Calculated properties

Formula	Space group	Method	Result
orthorhombic ordered In₀.₅Ga₀.₅As₀.₅P₀.₅	Pmm2	PBE	volume of the unit cell 102.0 Å³; number of atoms in the cell 4
orthorhombic magnesium titanate	Cmcm	MACE-MPA-0+D3(BJ) (machine-learned potential)	volume of the unit cell 193.5 Å³; number of atoms in the cell 20
hexagonal Cu₂Sc	P6/mmm	OFR2	volume of the unit cell (3 atoms) 45.85 Å³; volume per atom 15.28 Å³
orthorhombic Sn₃Fe₆TiHf₂	Immm	r2SCAN	volume of the unit cell (24 atoms) 341.6 Å³
Sr2Ni4GeP3	P-4m2	r2SCAN	volume of the unit cell (10 atoms) 157.4 Å³; volume per atom 15.74 Å³
thortveitite-type scandium pyrogermanate	C2/m	rigid-ion Morse (force field)	volume of the unit cell (22 atoms) 276.9 Å³; volume per atom 12.59 Å³
rhombohedral Zn₂SeTe	R3m	PET-OMat-S+D3(BJ) (machine-learned potential)	volume of the unit cell (hexagonal axes) 305.1 Å³; number of formula units Z 3
monoclinic SnZnAg₂Se₂S₂	C2	r²SCAN+rVV10	volume of the unit cell (16 atoms) 386.7 Å³